FeZr$_{2}$Ge$_{2}$ [P4/mbm, no. 127]
functional: DFT (r2SCAN)
magnetic moment: 0.00 μB per atom

FeZnSiO$_{4}$ [Cmcm, no. 63]
functional: r²SCAN+U
T$_{CW}$: -23 K